DFT results

Compound; Space group; Functional; Magnetic moment per atom [Bohr magnetons per atom]
TaRuSb; F-43m; DFT-HSE06; 0.00